First-principles data

According to r2SCAN+rVV10, Ba2Pd2Ag in C2/m, #12 has a volume of the unit cell (Z = 2) of 262.0 Å³.